First-principles data

With r2SCAN, we obtain for triclinic SbO5S [#2] a second-order elastic constant C24 of -7.3 GPa, a second-order elastic constant C25 of -12.0 GPa, a second-order elastic constant C26 of 27.5 GPa, a second-order elastic constant C34 of 19.0 GPa, a second-order elastic constant C35 of 38.6 GPa and a second-order elastic constant C36 of 29.9 GPa.